{"compound": "Cs2WI6", "space_group": "Fm-3m", "method": "GGA-PBE", "unit cell volume (36 atoms) [Å³]": 1649}